First-principles data

| compound | symmetry | functional | remark | result |
|---|---|---|---|---|
| Mo6PtGa | #200 | SevenNet-0 (machine-learned potential) | - | volume of the unit cell (Z = 1) 125.2 Å³ |
| K2HgSiS2Se2 | C2 | PET-OMAD-S+D3(BJ) (machine-learned potential) | - | cell volume 382.2 Å³; number of formula units Z 2 |
| NbSn13 | #38 | r2SCAN | - | cell volume V 765.8 Å³; number of atoms in the cell 28 |
| sodium metaniobate | #160 | PBE | - | cell volume (hexagonal axes, Z = 3) 192.3 Å³ |
| AgMgGaTe3 | #20 | r2SCAN+rVV10 | - | unit cell volume 747.8 Å³; number of formula units Z 4 |
| disilver selenide | #62 | PET-OMAD-S (machine-learned potential) | - | cell volume V 233.3 Å³; number of formula units Z 4 |
| BaPbVI6 | #146 | PBE | - | cell volume (hexagonal axes, Z = 3) 1275 Å³ |
| Co2ZrO6 | #60 | r2SCAN | - | cell volume V 338.4 Å³; number of formula units Z 4; volume per atom 9.400 Å³ |
| ZrNbN | #129 | PBEsol | - | unit cell volume 84.78 Å³; number of formula units Z 2 |
| HfNbCN | #160 | HSE06 | - | volume of the unit cell (hexagonal axes, Z = 3) 136.6 Å³ |
| In3SbAs2 | #36 | MACE-MPA-0 (machine-learned potential) | - | unit cell volume 760.2 Å³; number of formula units Z 4; volume per atom 31.67 Å³ |
| CaSnN2 | #33 | r2SCAN | - | unit cell volume (16 atoms) 263.8 Å³ |
| Y2AlSi2 | #71 | HSE06 | - | unit-cell volume (10 atoms) 202.4 Å³ |
| magnesium carbodiimide | #166 | B3PW91 | - | unit cell volume (hexagonal axes) 85.10 Å³; number of atoms in the cell 12; volume per atom 7.091 Å³ |
| La2Cu2AlGa5 | #38 | PBEsol | - | volume of the unit cell 373.7 Å³; number of formula units Z 2; volume per atom 18.68 Å³ |
| KLaSn2Se6 | #123 | PET-OMat-S (machine-learned potential) | - | unit cell volume 300.3 Å³; number of formula units Z 1; volume per atom 30.03 Å³ |
| CaLaScO4 | #107 | PBE | - | cell volume 200.3 Å³; number of atoms in the cell 14 |
| La2RuCuC | P4/mmm | PBEsol | - | unit cell volume (5 atoms) 104.7 Å³ |
| CeP2O7 | Pca21 | r2SCAN | - | unit cell volume 665.6 Å³; number of atoms in the cell 40 |
| ZnAu2Al | P4/mmm | r2SCAN | - | cell volume V (4 atoms) 63.16 Å³; volume per atom 15.79 Å³ |
| ordered MnS0.75Se0.25 | #156 | SevenNet-l3i5 (machine-learned potential) | - | conventional cell volume 187.3 Å³; number of atoms in the cell 8 |
| Nb3WMo6 | P21/m | r2SCAN | - | cell volume (20 atoms) 325.5 Å³; volume per atom 16.28 Å³ |
| Li7Ta11N16 | #10 | r2SCAN | - | unit cell volume 333.2 Å³; number of formula units Z 1 |
| NaCd | Pmmn | MACE-MPA-0 (machine-learned potential) | doubtful: it relaxed to a cell whose proportions differ from the given one's by over 8% | volume of the unit cell 106.1 Å³; number of atoms in the cell 4 |
| HfAuCuZn | #216 | HSE06 | - | unit-cell volume (16 atoms) 260.3 Å³ |
| Th5Sn3 | #193 | PBE | - | unit-cell volume (Z = 2) 498.6 Å³ |
| Sr3BiO3Br3 | #157 | HSEsol | - | volume of the conventional unit cell 288.5 Å³; number of formula units Z 1; volume per atom 28.85 Å³ |
| Y2Co3Al | R32 | r2SCAN | - | unit cell volume (hexagonal axes, Z = 18) 1815 Å³ |
| BaPb3 | #221 | PET-OMAD-S (machine-learned potential) | - | conventional cell volume (4 atoms) 127.9 Å³ |
| MgZnO2 | #123 | PET-OMAD-S+D3(BJ) (machine-learned potential) | - | unit cell volume 37.36 Å³; number of formula units Z 1; volume per atom 9.341 Å³ |
| Cu5Al3F24 | C2/m | r2SCAN+U | - | cell volume V 948.5 Å³; number of atoms in the cell 64 |
| In4AlP3Sb2 | #44 | HSE06 | - | unit-cell volume 560.1 Å³; number of formula units Z 2 |